Computed values

- cubic sodium molybdate: PBE+D3 formation energy -2.11 eV per atom [measured: formation enthalpy -1466 kJ/mol (298 K)]